- Mn<sub>12</sub>Ge<sub>4</sub>N<sub>3</sub> (P4/m, no. 83): r2SCAN field gradient Vzz (Ge) 5.40 ×10²¹ V/m², field gradient's asymmetry (Ge) 0.03, quadrupole coupling size (Ge) 25.6 MHz, highest NQR line (Ge) 4.26 MHz
- Ba2ThPoO6 (R-3): r2SCAN field gradient Vzz (Ba) 9.89 ×10²¹ V/m², field gradient's asymmetry (Ba) 0.00, quadrupole coupling size (Ba) 56.4 MHz, highest NQR line (Ba) 28.2 MHz, field gradient Vzz (Th) 17.3 ×10²¹ V/m², field gradient's asymmetry (Th) 0.00
- ferric arsenate (I-4, no. 82): r²SCAN+U field gradient Vzz (Fe) 0.71 ×10²¹ V/m², field gradient's asymmetry (Fe) 0.00, field gradient Vzz (As) 0.00 ×10²¹ V/m², field gradient Vzz (O) 12.9 ×10²¹ V/m², field gradient's asymmetry (O) 0.24, quadrupole coupling size (O) 7.97 MHz
- VNb<sub>2</sub>C<sub>2</sub> (C2/m, no. 12): r2SCAN field gradient Vzz (V) -8.14 ×10²¹ V/m², field gradient's asymmetry (V) 0.46, quadrupole coupling size (V) 10.2 MHz, highest NQR line (V) 2.14 MHz
- WZr<sub>2</sub>B<sub>6</sub> (P6/mmm, no. 191): r2SCAN field gradient Vzz (Zr) 3.89 ×10²¹ V/m², field gradient's asymmetry (Zr) 0.00, quadrupole coupling size (Zr) 16.6 MHz, highest NQR line (Zr) 4.97 MHz, field gradient Vzz (W) 5.16 ×10²¹ V/m², field gradient's asymmetry (W) 0.00
- Au<sub>2</sub>Pd<sub>3</sub>Cr (Cmmm, no. 65): r2SCAN field gradient Vzz (Cr) 1.53 ×10²¹ V/m², field gradient's asymmetry (Cr) 0.12, quadrupole coupling size (Cr) 5.54 MHz, highest NQR line (Cr) 2.78 MHz
- Ta2MoIr (P4/mmm): r2SCAN field gradient Vzz (Mo) -6.14 ×10²¹ V/m², field gradient's asymmetry (Mo) 0.00
- Cu3NiCl8 (C2/m): r²SCAN+U+rVV10 field gradient Vzz (Ni) 6.25 ×10²¹ V/m², field gradient's asymmetry (Ni) 0.07, quadrupole coupling size (Ni) 24.5 MHz, highest NQR line (Ni) 12.3 MHz
- Sr<sub>7</sub>HfB<sub>6</sub>O<sub>18</sub> (R-3, no. 148): r2SCAN field gradient Vzz (Hf) 10.5 ×10²¹ V/m², field gradient's asymmetry (Hf) 0.00, quadrupole coupling size (Hf) 856 MHz, highest NQR line (Hf) 183 MHz, field gradient Vzz (B) 2.65 ×10²¹ V/m², field gradient's asymmetry (B) 0.38
- Ga<sub>3</sub>Ni<sub>4</sub>Zr (R-3m, no. 166): r2SCAN field gradient Vzz (Zr) -4.69 ×10²¹ V/m², field gradient's asymmetry (Zr) 0.00, quadrupole coupling size (Zr) 20.0 MHz, highest NQR line (Zr) 5.99 MHz
- Rh<sub>2</sub>Ni<sub>3</sub>La (Cmmm, no. 65): r2SCAN field gradient Vzz (La) 7.76 ×10²¹ V/m², field gradient's asymmetry (La) 0.49, quadrupole coupling size (La) 38.7 MHz, highest NQR line (La) 8.08 MHz, field gradient Vzz (Rh) -5.69 ×10²¹ V/m², field gradient's asymmetry (Rh) 0.21
- C<sub>9</sub>H<sub>8</sub>O<sub>2</sub>S (P2<sub>1</sub>, no. 4): r²SCAN+rVV10 field gradient Vzz (S) -2.04 ×10²¹ V/m², field gradient's asymmetry (S) 0.12, quadrupole coupling size (S) 3.43 MHz, highest NQR line (S) 1.72 MHz
- Fe3GaGe2 (P6/mmm): r2SCAN field gradient Vzz (Ge) -16.4 ×10²¹ V/m², field gradient's asymmetry (Ge) 0.00, quadrupole coupling size (Ge) 78.0 MHz, highest NQR line (Ge) 13.0 MHz
- SrSiAs<sub>2</sub> (I-42d, no. 122): r²SCAN+rVV10 field gradient Vzz (Sr) 4.75 ×10²¹ V/m², field gradient's asymmetry (Sr) 0.00, quadrupole coupling size (Sr) 35.1 MHz, highest NQR line (Sr) 5.84 MHz, field gradient Vzz (Si) 2.44 ×10²¹ V/m², field gradient's asymmetry (Si) 0.00
- CrKF<sub>4</sub> (Cmcm, no. 63): r²SCAN+U field gradient Vzz (K) -1.79 ×10²¹ V/m², field gradient's asymmetry (K) 0.66, quadrupole coupling size (K) 2.62 MHz, highest NQR line (K) 1.40 MHz, field gradient Vzz (Cr) -6.26 ×10²¹ V/m², field gradient's asymmetry (Cr) 0.02
- CrTiO<sub>4</sub>H (Pmc2<sub>1</sub>, no. 26): r²SCAN+U field gradient Vzz (Cr) -1.56 ×10²¹ V/m², field gradient's asymmetry (Cr) 0.13, quadrupole coupling size (Cr) 5.66 MHz, highest NQR line (Cr) 2.84 MHz, field gradient Vzz (Ti) -2.64 ×10²¹ V/m², field gradient's asymmetry (Ti) 0.81